Calculated properties

Calculations on LuCuS2 [Pnma, no. 62] with DFT (r2SCAN) yield a unit-cell volume (Z = 4) of 315.0 Å³ and a volume per atom of 19.69 Å³.
Calculations on body-centered cubic Au with LAK yield a unit-cell volume (2 atoms) of 38.72 Å³ and a volume per atom of 19.36 Å³.
Calculations on RbCdBr3 [P63/mmc, no. 194] with DFT (r2SCAN) yield a unit-cell volume (10 atoms) of 338.8 Å³.
Calculations on HfZr2S2Se4 [P3m1, no. 156] with rVV10 yield a unit-cell volume of 224.5 Å³ and a number of formula units Z of 1.
Calculations on Ru2Ag3As5 [Pm, no. 6] with r²SCAN+rVV10 yield a unit-cell volume (Z = 8) of 1379 Å³.
Calculations on NaAuHPS4 [P1, no. 1] with DFT (r2SCAN) yield a unit-cell volume (Z = 1) of 187.1 Å³.
Calculations on GaAl2Sb3 [P63mc, no. 186] with DFT (r2SCAN) yield a unit-cell volume of 352.0 Å³, a number of atoms in the cell of 12 and a volume per atom of 29.33 Å³.
With AM05, we obtain for YPt2Ga3 [P6/mmm, no. 191] a unit-cell volume of 102.6 Å³ and a number of atoms in the cell of 6.
Calculations on Zr4Mo4SiGe3 [Pm, no. 6] with DFT-PBEsol yield a unit-cell volume of 203.1 Å³ and a number of formula units Z of 1.
With DFT-PBEsol, we obtain for ZrTi2 [P-6m2] a unit-cell volume of 54.82 Å³ and a number of formula units Z of 1.
With DFT-PBEsol, we obtain for ZnSiN2 [R-3m, no. 166] a unit-cell volume (hexagonal axes) of 102.7 Å³, a number of atoms in the cell of 12 and a volume per atom of 8.557 Å³.
Calculations on BaZn2Ge2O7 [Cmcm, no. 63] with MACE-MPA-0 (machine-learned potential) yield a unit-cell volume (48 atoms) of 756.8 Å³ and a volume per atom of 15.77 Å³.
With rev-vdW-DF2, we obtain for SnZnTe2 [Pmn21, no. 31] a unit-cell volume of 262.9 Å³ and a number of atoms in the cell of 8.
With DFT (LDA), we obtain for GaAl2BN4 [Pm, no. 6] a unit-cell volume (Z = 1) of 73.99 Å³.
Calculations on AsN2H6 [P-1] with r²SCAN+rVV10 yield a unit-cell volume (Z = 2) of 187.6 Å³.
With MACE-MPA-0 (machine-learned potential), we obtain for CaLaCd2Si2 [Imm2] a unit-cell volume of 577.9 Å³ and a number of formula units Z of 4.
With r²SCAN+D4, we obtain for Li2AuTiN3 [C2/m, no. 12] a unit-cell volume of 313.9 Å³ and a number of formula units Z of 4.
Calculations on Ru2PtAl3 [Cmmm, no. 65] with PET-OMat-S (machine-learned potential) yield a unit-cell volume of 165.2 Å³ and a number of formula units Z of 2.
With PET-OMat-S+D3(BJ) (machine-learned potential), we obtain for LiAg2TaSe4 [I-4, no. 82] a unit-cell volume (16 atoms) of 403.6 Å³ and a volume per atom of 25.23 Å³.
Calculations on Mo3SiC [Cmcm, no. 63] with DFT (r2SCAN) yield a unit-cell volume of 259.2 Å³ and a number of atoms in the cell of 20.
Calculations on V4O5F7 [P1] with r²SCAN+rVV10 yield a unit-cell volume of 188.0 Å³ and a number of formula units Z of 1.
Calculations on Tl2CdSiSe4 [I-42m, no. 121] with r²SCAN+rVV10 yield a unit-cell volume (Z = 2) of 426.4 Å³.
With PET-OMAD-S (machine-learned potential), we obtain for La2RhGa [P21/m, no. 11] a unit-cell volume of 200.4 Å³ and a number of atoms in the cell of 8.
With SevenNet-0 (machine-learned potential), we obtain for CaMgSe2 [P4/mmm, no. 123] a unit-cell volume (Z = 1) of 95.15 Å³.
Calculations on Gd2GeI2 [P-3m1, no. 164] with r²SCAN+rVV10 yield a unit-cell volume (Z = 1) of 166.8 Å³.
With PET-MAD-S 1.6 (machine-learned potential), we obtain for In4AsN3 [P-43m, no. 215] a unit-cell volume (Z = 1) of 146.6 Å³.
With r²SCAN+rVV10, we obtain for C5H10Cl3MoO2 [P-1] a unit-cell volume of 494.8 Å³, a number of atoms in the cell of 42 and a volume per atom of 11.78 Å³.
With PET-OMAD-S (machine-learned potential), we obtain for Ti5AlC2 [P-6m2, no. 187] a unit-cell volume of 109.9 Å³ and a number of formula units Z of 1.
With r²SCAN+D3(BJ)-ATM, we obtain for cubic BaTiO3 a unit-cell volume (5 atoms) of 63.29 Å³.
Calculations on rhombohedral Se [R-3, no. 148] with r²SCAN+D3(BJ) yield a unit-cell volume (hexagonal axes, 18 atoms) of 491.1 Å³.
With rVV10, we obtain for CeIn3 [Pm-3m, no. 221] a unit-cell volume (Z = 1) of 107.2 Å³.
With DFT (r2SCAN), we obtain for Cu2InGaSe4 [I-4, no. 82] a unit-cell volume of 402.9 Å³, a number of formula units Z of 2 and a volume per atom of 25.18 Å³.